{"formula": "V2Cr2Al5", "sg": "Immm", "xc": "PBEsol", "largest V–ligand distance in the first coordination shell [angstrom]": 2.841}